Calculated properties

ordered TiRhSb0.5As0.5 (Pm, monoclinic), V_Ti defect, Wyckoff 1b, (x, y, z) = (0.63, 0.5, 0.88); r2SCAN with HSE06 band edges (remark: further charges may be stable); (+2/+1) defect level above the top of the valence band 0.31 eV; (+2/+1) defect level below the bottom of the conduction band 1.19 eV; (+1/0) defect level above the top of the valence band 0.39 eV; (+1/0) defect level below the bottom of the conduction band 1.11 eV; (0/−1) defect level above the top of the valence band 0.45 eV; (0/−1) defect level below the bottom of the conduction band 1.05 eV
cubic yttrium sesquioxide, Ge_Y–V_Y; hybrid DFT (HSE06) (remark: Ge_Y–v_Y(+2) can rearrange into a lower defect; the host may rearrange around Ge_Y–v_Y(+2); a lower state of Ge_Y–v_Y(+2) may be missing; the host may rearrange around Ge_Y–v_Y(+1)); (+2/+1) defect level above the top of the valence band 0.67 eV; (+2/+1) defect level below the bottom of the conduction band 4.98 eV